* Nb4Ta3Mo2 [P-3m1], at 2 GPa: r²SCAN (remark: doubtful) density of states within about 0.2 eV of the Fermi energy 0.971 states/eV per atom
* SnZrHfS6 [Cm], (001) biaxial strain, ε = +2%: PET-MAD-S 1.6+D3(BJ) (machine-learned potential) average volume per atom 23.3 Å3/atom
* La2Pd3Si [Pmm2]: r²SCAN calculated band gap 0.00 eV
* Cu3Sb [Fm-3m]: r²SCAN density of states at the Fermi level with spin-orbit coupling 0.25 per eV per atom
* MoVCr2O6 [R3]: r²SCAN+U heat capacity per unit mass at constant volume and 298 K 0.529 J g⁻¹ K⁻¹
* ordered Ba0.125Sr0.875 [Fm-3m]: r²SCAN D(E_F) 0.87 per eV per atom
* CdKAs(001) slab [P4/nmm]: r²SCAN specific surface energy 0.16 J/m^2
* NiCdK2Cl6 [R-3m]: r²SCAN+U+rVV10 first-neighbor distance r(Ni–Cl) 2.39 Å, first-neighbor distance r(Cd–Cl) 2.57 Å, first-neighbor distance r(K–Cl) 3.45 Å
* CaNi2AsN [Cmcm]: r²SCAN ρλ along the worst axis 39.3 ×10⁻¹⁶ Ω m²
* Zn5PdCa6 [Cmmm]: r²SCAN E_f -0.29 eV/atom
* C substituting for Si at the TiSi(010)/Si(110) interface, impurity sheet density 1.59×10¹⁴ cm⁻²: r²SCAN (remark: another sort of site lies lower; an idealized interface; this method failed its lab check) electron Schottky barrier height 0.33 eV, valence-band Schottky barrier 0.45 eV
* SrIr2P2 [P3221], (10-11) surface, ending in half a plane of Ir over P, Ir and P: r²SCAN surface energy γ̄ (mean of top and bottom surfaces) 1.37 J/m^2, tensile surface stress averaged over both faces and all in-plane directions 0.9 N/m
* Cd2AgTlSe4 [Cm]: HSE calculated band gap 0.08 eV
* EuTlPS4 [Pnma]: r²SCAN+rVV10 3p-projected electron count per P site in the occupied bands 2.8, 3p-projected electron count per S site in the occupied bands 4.5, barycentre of the filled part of the S 3p band referenced to the valence band edge E_v -4.22 eV
* P21/c barium orthotitanate (10-1)/F-43m zinc telluride (110) heterostructure: r²SCAN+rVV10 with HSE06 band edges valence band step from ZnTe to Ba2TiO4 -2.51 eV, conduction band step from ZnTe to Ba2TiO4 1.22 eV
* MnAlSi [I4mm], In on Si's site, in the growth that favours it most: r²SCAN with HSE06 band edges formation energy for E_F in the middle of the band gap 2.34 eV
* VSrTeO6 [P-31c], 300 K: r²SCAN frequency at 50% cumulative lattice thermal conductivity for 100 nm grains 69 cm-1, frequency at 90% cumulative lattice thermal conductivity for 100 nm grains 203 cm-1
* Ni9MnV2 [P4/mmm]: r²SCAN 3d-projected local density of states at the Fermi level per eV per vanadium atom 0.95, 3d-projected local density of states at the Fermi level per eV per manganese atom 0.064, 3d-projected local density of states at the Fermi level per eV per nickel atom 0.21
* Ca3Si2As4 [C2/c]: r²SCAN u_rms(Ca) along a at 298 K 0.103 Å, rms displacement u_rms of Ca along [010] at T = 298 K 0.102 Å, rms vibrational amplitude of calcium in the c direction at 298 K 0.104 Å, u_rms(Si) along a at 298 K 0.085 Å, rms displacement u_rms of Si along [010] at T = 298 K 0.087 Å, rms vibrational amplitude of silicon in the c direction at 298 K 0.089 Å
* HoNaP2O7 [P21/c]: r²SCAN heat capacity per unit mass at constant volume and 298 K 0.508 J g⁻¹ K⁻¹
* ordered Zr0.25Ti0.75Zn2 [P3m1], neutral missing Ti atom (VTi) (next to 1 Ti, 12 Zn and 3 Zr), 36-atom simulation cell, with respect to the elemental phases: r²SCAN E_form 2.28 eV
* strontium magnesium tetrafluoride [P21/c]: HSE calculated minimum vertical gap between the valence and conduction bands 9.18 eV, calculated E_g^SOC 9.18 eV
* AgTl2K3Cl6 [C2/m]: r²SCAN+rVV10 hole effective mass along a direction 2° from [10−1] 13 m₀, hole effective mass along a direction 4° from [101] 28 m₀
* Y4Ru3Cu [P4/mmm]: r²SCAN (remark: metallic, and in good metals electrons carry most of the heat) bulk/shear modulus ratio 2.25, compressional wave velocity 4.75 km/s, shear wave velocity 2.51 km/s, v_m 2.81 km/s, Debye temperature 309 K, minimum lattice contribution to the thermal conductivity 0.74 W/(m K)
* Na2Ta3S8 [C2/m]: r²SCAN first-neighbor distance r(Ta–S) 2.38 Å, first-neighbor distance r(Na–S) 2.84 Å
* Nb3IrS6 [P6322]: r²SCAN ε_2^inter(0.5 eV) 17, ε_2^inter(0.75 eV) 9.7, ε_2^inter(1 eV) 12, ε_2^inter(1.25 eV) 16, ε_2^inter(1.5 eV) 14, ε_2^inter(2 eV) 14
* tin(100)/zirconia(001) (baddeleyite structure) interface: r²SCAN+rVV10 with HSE06 band edges barrier height Φ_Bn 1.11 eV
* La4PtPS2 [P2/m]: r²SCAN+rVV10 D(E_F) 0.66 per eV per atom
* C10H6O2 [P-1]: SCC-DFTB+LJ (tight binding) calculated direct band gap 3.438 eV
* Sr2Ca4Te5Se [C2/m]: r²SCAN harmonic average of the effective mass of holes over crystal directions 0.379 m₀, maximum phonon frequency at Γ (simulation cell) 207.4 cm-1, energy of mixing ΔE_mix (reference states: SrCa2Te3 and SrCa2Se3, both in space group Immm) 10.70 meV/atom
* VCu2NaSe4 [P-42m]: HSE (remark: doubtful) harmonic average of the effective mass of holes over crystal directions 0.636 m₀
* SnPbMg2Rb4 [Amm2]: r²SCAN mean Bader effective charge Q_B of Rb 0.69 e, mean Bader effective charge Q_B of Mg 1.01 e, mean Bader effective charge Q_B of Pb -2.36 e, mean Bader effective charge Q_B of Sn -2.44 e